First-principles data

triclinic K4ZnW3O12 (space group P-1) was studied in DFT (r2SCAN), where its nearest neighbours (W–O) equals 1.76 Å, its nearest neighbours (Zn–O) equals 1.93 Å and its nearest neighbours (K–O) equals 2.62 Å.
monoclinic Sc2HfZn8 (space group C2/m) was studied in DFT (r2SCAN), where its mean Bader basin volume (Sc) equals 11.3 Å³, its mean Bader basin volume (Hf) equals 17.1 Å³ and its mean Bader basin volume (Zn) equals 17.2 Å³.
Within DFT (r2SCAN), rhombohedral LaCr4Se8 (space group R-3m) is found to have a bulk modulus of 48 GPa.
tetragonal LiFe2F6 (space group P42nm) was studied in r²SCAN+U, where its largest atomic moment equals 4.08 μB, its magnetisation equals 0.00 T and its lead of parallel spins over the best other order equals -36 meV per magnetic atom.